{"formula": "cubic Ac₂GePt", "sg": "Fm3̄m", "xc": "DFT-r2SCAN", "conventional cell volume (Z = 4) [Å³]": 454.6}
{"formula": "monoclinic Cl₂CsGeI", "sg": "Cm", "xc": "r2SCAN+rVV10", "volume of the conventional unit cell [Å³]": 354.6, "number of formula units Z": 2}